DFT results

## Ta4Mo5 [I4/mmm]
DFT-r2SCAN results
Ta 5d partial density of states at the Fermi level per eV per Ta atom: 0.47
Mo 4d partial density of states at the Fermi level per eV per Mo atom: 0.35

## GaNiSn [F-43m]
DFT-r2SCAN results
Ni 3d partial density of states at the Fermi level per eV per Ni atom: 0.26
Ga 4s partial density of states at the Fermi level per eV per Ga atom: 0.050
Ga 4p partial density of states at the Fermi level per eV per Ga atom: 0.24
Sn 5s partial density of states at the Fermi level per eV per Sn atom: 0.043
Sn 5p partial density of states at the Fermi level per eV per Sn atom: 0.29

## Eu4LiO12Ti3 [P-1]
DFT-r2SCAN results
Eu 5d partial density of states at the Fermi level per eV per Eu atom: 0.021
Eu 4f partial density of states at the Fermi level per eV per Eu atom: 3.16
Ti 3d partial density of states at the Fermi level per eV per Ti atom: 0.034
O 2p partial density of states at the Fermi level per eV per O atom: 0.072

## Cu2GaRh [F-43m]
DFT-r2SCAN results
Cu 3d partial density of states at the Fermi level per eV per Cu atom: 0.14
Rh 4d partial density of states at the Fermi level per eV per Rh atom: 0.76
Ga 4s partial density of states at the Fermi level per eV per Ga atom: 0.051
Ga 4p partial density of states at the Fermi level per eV per Ga atom: 0.42

## MoNi [Cmcm]
DFT-r2SCAN results
Mo 4d partial density of states at the Fermi level per eV per Mo atom: 0.71
Ni 3d partial density of states at the Fermi level per eV per Ni atom: 0.71

## In7Ir2La [I4/mmm]
DFT-r2SCAN results
La 5d partial density of states at the Fermi level per eV per La atom: 0.64
La 4f partial density of states at the Fermi level per eV per La atom: 0.098
Ir 5d partial density of states at the Fermi level per eV per Ir atom: 0.66
In 5s partial density of states at the Fermi level per eV per In atom: 0.052
In 5p partial density of states at the Fermi level per eV per In atom: 0.36

## La3RhCu [P21/c]
DFT-r2SCAN results
La 5d partial density of states at the Fermi level per eV per La atom: 0.96
La 4f partial density of states at the Fermi level per eV per La atom: 0.092
Rh 4d partial density of states at the Fermi level per eV per Rh atom: 0.18
Cu 3d partial density of states at the Fermi level per eV per Cu atom: 0.070

## CaPtZn [Cmcm]
DFT-r2SCAN results
Ca 3d partial density of states at the Fermi level per eV per Ca atom: 0.36
Pt 5d partial density of states at the Fermi level per eV per Pt atom: 0.16
Zn 3d partial density of states at the Fermi level per eV per Zn atom: 0.011

## As3CuOSm2 [Pnma]
DFT-r2SCAN results
Sm 5d partial density of states at the Fermi level per eV per Sm atom: 0.060
Cu 3d partial density of states at the Fermi level per eV per Cu atom: 0.080
As 4s partial density of states at the Fermi level per eV per As atom: 0.018
As 4p partial density of states at the Fermi level per eV per As atom: 0.15
O 2p partial density of states at the Fermi level per eV per O atom: 0.006

## Ni2IrSi [Fmmm]
DFT-r2SCAN results
Ni 3d partial density of states at the Fermi level per eV per Ni atom: 0.68
Ir 5d partial density of states at the Fermi level per eV per Ir atom: 0.66
Si 3p partial density of states at the Fermi level per eV per Si atom: 0.11

## AgGa14Mg [P4/mmm]
DFT-r2SCAN results
Ag 4d partial density of states at the Fermi level per eV per Ag atom: 0.063
Ga 4s partial density of states at the Fermi level per eV per Ga atom: 0.13
Ga 4p partial density of states at the Fermi level per eV per Ga atom: 0.24

## Ni2Rh3Ir [P4/mmm]
DFT-r2SCAN results
Ni 3d partial density of states at the Fermi level per eV per Ni atom: 1.02
Rh 4d partial density of states at the Fermi level per eV per Rh atom: 0.92
Ir 5d partial density of states at the Fermi level per eV per Ir atom: 0.96

## CrCuRh6 [P4/mmm]
DFT-r2SCAN results
Cr 3d partial density of states at the Fermi level per eV per Cr atom: 0.84
Rh 4d partial density of states at the Fermi level per eV per Rh atom: 1.06
Cu 3d partial density of states at the Fermi level per eV per Cu atom: 0.38

## Ni4Cu9Al11 [Cmmm]
DFT-r2SCAN results
Ni 3d partial density of states at the Fermi level per eV per Ni atom: 0.24
Cu 3d partial density of states at the Fermi level per eV per Cu atom: 0.066
Al 3p partial density of states at the Fermi level per eV per Al atom: 0.21

## BaSb2Sc2 [I4/mmm]
r2SCAN+rVV10 results
Ba 5d partial density of states at the Fermi level per eV per Ba atom: 0.41
Sc 3d partial density of states at the Fermi level per eV per Sc atom: 0.91
Sb 5s partial density of states at the Fermi level per eV per Sb atom: 0.010
Sb 5p partial density of states at the Fermi level per eV per Sb atom: 0.094

## NiCu5Au4 [P4/mmm]
DFT-r2SCAN results
Ni 3d partial density of states at the Fermi level per eV per Ni atom: 0.73
Cu 3d partial density of states at the Fermi level per eV per Cu atom: 0.11
Au 5d partial density of states at the Fermi level per eV per Au atom: 0.086

## Cr4Ir7Rh [P-1]
DFT-r2SCAN results
Cr 3d partial density of states at the Fermi level per eV per Cr atom: 0.74
Rh 4d partial density of states at the Fermi level per eV per Rh atom: 0.85
Ir 5d partial density of states at the Fermi level per eV per Ir atom: 0.67

## Ag7BaF12 [Im-3]
DFT-r2SCAN results
Ag 4d partial density of states at the Fermi level per eV per Ag atom: 0.86
Ba 5d partial density of states at the Fermi level per eV per Ba atom: 0.013
F 2p partial density of states at the Fermi level per eV per F atom: 0.25

## BaCaCu2P2 [P-3m1]
DFT-r2SCAN results
Ba 5d partial density of states at the Fermi level per eV per Ba atom: 0.47
Ca 3d partial density of states at the Fermi level per eV per Ca atom: 0.048
Cu 3d partial density of states at the Fermi level per eV per Cu atom: 0.050
P 3p partial density of states at the Fermi level per eV per P atom: 0.098

## Ga9InMg2 [P4/mmm]
DFT-r2SCAN results
In 5s partial density of states at the Fermi level per eV per In atom: 0.13
In 5p partial density of states at the Fermi level per eV per In atom: 0.20
Ga 4s partial density of states at the Fermi level per eV per Ga atom: 0.11
Ga 4p partial density of states at the Fermi level per eV per Ga atom: 0.27

## GeIrV2 [P2_1/m]
DFT-r2SCAN results
V 3d partial density of states at the Fermi level per eV per V atom: 0.80
Ir 5d partial density of states at the Fermi level per eV per Ir atom: 0.44
Ge 4s partial density of states at the Fermi level per eV per Ge atom: 0.022
Ge 4p partial density of states at the Fermi level per eV per Ge atom: 0.094

## TaNb4V [P4/mmm]
DFT-r2SCAN results
Ta 5d partial density of states at the Fermi level per eV per Ta atom: 0.89
Nb 4d partial density of states at the Fermi level per eV per Nb atom: 1.08
V 3d partial density of states at the Fermi level per eV per V atom: 1.09

## C3Mo4Si3Y2 [C2/c]
DFT-r2SCAN results
Y 4d partial density of states at the Fermi level per eV per Y atom: 0.25
Mo 4d partial density of states at the Fermi level per eV per Mo atom: 0.74
Si 3p partial density of states at the Fermi level per eV per Si atom: 0.11
C 2p partial density of states at the Fermi level per eV per C atom: 0.097

## Au3Ba2Ga6 [P-62m]
DFT-r2SCAN results
Ba 5d partial density of states at the Fermi level per eV per Ba atom: 0.51
Au 5d partial density of states at the Fermi level per eV per Au atom: 0.097
Ga 4s partial density of states at the Fermi level per eV per Ga atom: 0.052
Ga 4p partial density of states at the Fermi level per eV per Ga atom: 0.53